First-principles data

## Li2C2 [Immm]
r2SCAN results
electrons per atom (filled shells, C 2p): 3.3
band centre from the valence band top (filled shells, C 2p): -1.60 eV

## C33H33Fe3MoO3P3 [R3]
r2SCAN+rVV10 results
electrons per atom (filled shells, C 2p): 2.8
band centre from the valence band top (filled shells, C 2p): -5.21 eV
electrons per atom (filled shells, P 3p): 3.1
band centre from the valence band top (filled shells, P 3p): -4.66 eV
electrons per atom (filled shells, O 2p): 4.5
band centre from the valence band top (filled shells, O 2p): -6.34 eV

## Pr2Te4O11 [C2/c]
r2SCAN results
electrons per atom (filled shells, O 2p): 5.0
band centre from the valence band top (filled shells, O 2p): -2.43 eV

## Bi2FePdO6 [P21/c]
r2SCAN+U results
electrons per atom (filled shells, Pd 4d): 8.2
band centre from the valence band top (filled shells, Pd 4d): -3.45 eV
electrons per atom (filled shells, O 2p): 5.0
band centre from the valence band top (filled shells, O 2p): -3.66 eV

## Bi6NbO12 (bismuth niobium oxide) [R-3]
r2SCAN results
electrons per atom (filled shells, O 2p): 5.0
band centre from the Fermi level (filled shells, O 2p): -2.43 eV

## Ti4V2Al3C3 (titanium vanadium aluminum carbide) [C2/c]
r2SCAN results
electrons per atom (filled shells, Ti 3d): 2.9
band centre from the Fermi level (filled shells, Ti 3d): -2.36 eV
electrons per atom (filled shells, V 3d): 3.8
band centre from the Fermi level (filled shells, V 3d): -2.35 eV
electrons per atom (filled shells, Al 3p): 2.3
band centre from the Fermi level (filled shells, Al 3p): -2.85 eV

## BaAuI6 [P-1]
r2SCAN+rVV10 results
electrons per atom (filled shells, Ba 5p): 6.0
band centre from the Fermi level (filled shells, Ba 5p): -13.42 eV
electrons per atom (filled shells, Au 5d): 9.3
band centre from the Fermi level (filled shells, Au 5d): -4.94 eV
electrons per atom (filled shells, I 5p): 5.3
band centre from the Fermi level (filled shells, I 5p): -2.37 eV

## Y4Sn2N (yttrium tin nitride) [I4/mmm]
r2SCAN results
electrons per atom (filled shells, Y 4d): 1.8
band centre from the Fermi level (filled shells, Y 4d): -2.62 eV
electrons per atom (filled shells, Sn 5s): 1.4
band centre from the Fermi level (filled shells, Sn 5s): -7.71 eV
electrons per atom (filled shells, Sn 5p): 3.3
band centre from the Fermi level (filled shells, Sn 5p): -2.26 eV

## LN-type ZnTiO3
r2SCAN results
electrons per atom (filled shells, Zn 3d): 9.9
band centre from the valence band top (filled shells, Zn 3d): -4.32 eV
electrons per atom (filled shells, Ti 3d): 2.0
band centre from the valence band top (filled shells, Ti 3d): -3.28 eV
electrons per atom (filled shells, O 2p): 5.0
band centre from the valence band top (filled shells, O 2p): -2.58 eV

## Nb3Co4B7 (niobium cobalt boride) [Cmcm]
r2SCAN results
electrons per atom (filled shells, Nb 4d): 4.1
band centre from the Fermi level (filled shells, Nb 4d): -3.75 eV
electrons per atom (filled shells, Co 3d): 7.8
band centre from the Fermi level (filled shells, Co 3d): -2.40 eV
electrons per atom (filled shells, B 2p): 2.6
band centre from the Fermi level (filled shells, B 2p): -5.08 eV

## Na2Nb4O11 (sodium niobium oxide) [Cc]
r2SCAN results
electrons per atom (filled shells, Nb 4d): 2.5
band centre from the valence band top (filled shells, Nb 4d): -3.57 eV
electrons per atom (filled shells, O 2p): 4.9
band centre from the valence band top (filled shells, O 2p): -2.15 eV

## Sr2GeAsP [P21/m]
r2SCAN+rVV10 results
electrons per atom (filled shells, Ge 4s): 1.5
band centre from the Fermi level (filled shells, Ge 4s): -8.96 eV
electrons per atom (filled shells, Ge 4p): 3.0
electrons per atom (filled shells, As 4s): 1.7
band centre from the Fermi level (filled shells, As 4s): -10.51 eV
electrons per atom (filled shells, As 4p): 4.4

## Tl2PdI2Cl4 [C2/m]
r2SCAN+rVV10 results
electrons per atom (filled shells, Tl 6s): 2.0
band centre from the valence band top (filled shells, Tl 6s): -3.85 eV
electrons per atom (filled shells, Tl 6p): 0.8
electrons per atom (filled shells, Pd 4d): 8.7
band centre from the valence band top (filled shells, Pd 4d): -2.96 eV
electrons per atom (filled shells, I 5p): 5.0

## Sc2Fe2C3 [C2/m]
r2SCAN results
electrons per atom (filled shells, Sc 3d): 1.8
electrons per atom (filled shells, Fe 3d): 6.6
band centre from the Fermi level (filled shells, Fe 3d): -3.05 eV
electrons per atom (filled shells, C 2p): 3.4
band centre from the Fermi level (filled shells, C 2p): -3.92 eV

## intermetallic Sm3Mn4Sn4 [Immm]
r2SCAN results
electrons per atom (filled shells, Sm 5d): 2.3
band centre from the Fermi level (filled shells, Sm 5d): -2.18 eV
electrons per atom (filled shells, Mn 3d): 5.5
band centre from the Fermi level (filled shells, Mn 3d): -3.30 eV
electrons per atom (filled shells, Sn 5s): 1.4
band centre from the Fermi level (filled shells, Sn 5s): -7.96 eV

## La2NiS [Cmcm]
r2SCAN results
electrons per atom (filled shells, La 5d): 2.2
band centre from the Fermi level (filled shells, La 5d): -2.44 eV
electrons per atom (filled shells, La 4f): 0.2
band centre from the Fermi level (filled shells, La 4f): -2.08 eV
electrons per atom (filled shells, Ni 3d): 8.9
band centre from the Fermi level (filled shells, Ni 3d): -1.74 eV

## U [Cmcm]
r2SCAN results
electrons per atom (filled shells, U 6d): 2.5
band centre from the Fermi level (filled shells, U 6d): -2.32 eV
electrons per atom (filled shells, U 5f): 3.1
band centre from the Fermi level (filled shells, U 5f): -1.05 eV

## ordered Ba0.5Sr0.5Zn5 [Pmmm]
r2SCAN results
electrons per atom (filled shells, Ba 5p): 6.0
band centre from the Fermi level (filled shells, Ba 5p): -13.44 eV
electrons per atom (filled shells, Zn 3d): 10
band centre from the Fermi level (filled shells, Zn 3d): -7.51 eV

## HfCoSi (hafnium cobalt silicide) [Cmcm]
r2SCAN results
electrons per atom (filled shells, Hf 5d): 3.2
band centre from the Fermi level (filled shells, Hf 5d): -2.57 eV
electrons per atom (filled shells, Co 3d): 7.9
band centre from the Fermi level (filled shells, Co 3d): -2.02 eV
electrons per atom (filled shells, Si 3p): 3.0
band centre from the Fermi level (filled shells, Si 3p): -3.94 eV

## intermetallic Ba2Ag4Zn3Sn [P-4m2]
r2SCAN results
electrons per atom (filled shells, Ba 5p): 6.0
band centre from the Fermi level (filled shells, Ba 5p): -13.85 eV
electrons per atom (filled shells, Ag 4d): 9.9
band centre from the Fermi level (filled shells, Ag 4d): -5.07 eV
electrons per atom (filled shells, Zn 3d): 10
band centre from the Fermi level (filled shells, Zn 3d): -7.46 eV

## AgBi3S5 [C2/m]
r2SCAN results
electrons per atom (filled shells, Ag 4d): 9.8
band centre from the valence band top (filled shells, Ag 4d): -3.20 eV
electrons per atom (filled shells, Bi 6s): 2.0
band centre from the valence band top (filled shells, Bi 6s): -10.55 eV
electrons per atom (filled shells, Bi 6p): 2.2
electrons per atom (filled shells, S 3p): 4.7

## C13H22B2N2Zn [P-1]
r2SCAN+rVV10 results
electrons per atom (filled shells, B 2p): 2.9
band centre from the valence band top (filled shells, B 2p): -0.88 eV
electrons per atom (filled shells, C 2p): 2.9
band centre from the valence band top (filled shells, C 2p): -3.95 eV

## intermetallic Mg12CuIn3 [P4/mmm]
r2SCAN results
electrons per atom (filled shells, Cu 3d): 9.8
band centre from the Fermi level (filled shells, Cu 3d): -2.94 eV
electrons per atom (filled shells, In 5s): 1.7
band centre from the Fermi level (filled shells, In 5s): -5.61 eV
electrons per atom (filled shells, In 5p): 3.6
band centre from the Fermi level (filled shells, In 5p): -2.50 eV

## intermetallic Ag2AuZnGa [P21/m]
r2SCAN results
electrons per atom (filled shells, Ga 4s): 1.4
band centre from the Fermi level (filled shells, Ga 4s): -6.43 eV
electrons per atom (filled shells, Ga 4p): 2.6
band centre from the Fermi level (filled shells, Ga 4p): -4.13 eV